Simulation summary

When Al2 Cu1 Mn1 Rh4 (P4/mmm) is calculated with r²SCAN, the plasma frequency is 4.15 eV, the rms Fermi velocity is 3.96 ×10⁵ m/s, the resistivity times mean free path is 12.6 ×10⁻¹⁶ Ω m², the lowest plasma frequency is 3.96 eV, the highest plasma frequency is 4.25 eV and the resistivity times mean free path along best axis is 12.0 ×10⁻¹⁶ Ω m².

When In1 Mg1 Ni1 (Pnma) is calculated with r²SCAN, the plasma frequency is 4.43 eV, the rms Fermi velocity is 6.05 ×10⁵ m/s, the resistivity times mean free path is 15.7 ×10⁻¹⁶ Ω m², the lowest plasma frequency is 3.73 eV, the highest plasma frequency is 5.33 eV and the resistivity times mean free path along best axis is 10.5 ×10⁻¹⁶ Ω m².

We ran r²SCAN on Ba2 In1 O6 Sc1 (Fm-3m) and found that its plasma frequency is 2.47 eV, its rms Fermi velocity is 2.41 ×10⁵ m/s, its resistivity times mean free path is 20.6 ×10⁻¹⁶ Ω m² and its spin polarisation of current is -100 %.

When Ca3Cu4Ge4 (Immm) is calculated with r²SCAN, the plasma frequency is 3.80 eV, the rms Fermi velocity is 4.73 ×10⁵ m/s, the resistivity times mean free path is 17.4 ×10⁻¹⁶ Ω m², the lowest plasma frequency is 3.42 eV, the highest plasma frequency is 4.30 eV and the resistivity times mean free path along best axis is 13.9 ×10⁻¹⁶ Ω m².

When Fe3 Ge1 V2 (P6_3/mmc) is calculated with r²SCAN, the plasma frequency is 2.18 eV, the rms Fermi velocity is 1.60 ×10⁵ m/s, the resistivity times mean free path is 17.9 ×10⁻¹⁶ Ω m², the lowest plasma frequency is 2.07 eV, the highest plasma frequency is 2.24 eV and the resistivity times mean free path along best axis is 17.7 ×10⁻¹⁶ Ω m².

When Fe2 Mg1 Y6 (Immm) is calculated with r²SCAN, the plasma frequency is 1.66 eV, the rms Fermi velocity is 1.67 ×10⁵ m/s, the resistivity times mean free path is 32.7 ×10⁻¹⁶ Ω m², the lowest plasma frequency is 1.38 eV, the highest plasma frequency is 2.04 eV and the resistivity times mean free path along best axis is 23.4 ×10⁻¹⁶ Ω m².

When La2Ir4ZnSi3 (P-4m2) is calculated with r²SCAN, the plasma frequency is 3.65 eV, the rms Fermi velocity is 3.80 ×10⁵ m/s, the resistivity times mean free path is 15.5 ×10⁻¹⁶ Ω m², the lowest plasma frequency is 2.87 eV, the highest plasma frequency is 3.99 eV and the resistivity times mean free path along best axis is 13.6 ×10⁻¹⁶ Ω m².

We ran r²SCAN on N1 S1 Y2 (P6_3/mmc) and found that its plasma frequency is 3.90 eV, its rms Fermi velocity is 5.25 ×10⁵ m/s, its resistivity times mean free path is 17.7 ×10⁻¹⁶ Ω m², its lowest plasma frequency is 2.09 eV, its highest plasma frequency is 4.55 eV and its resistivity times mean free path along best axis is 13.1 ×10⁻¹⁶ Ω m².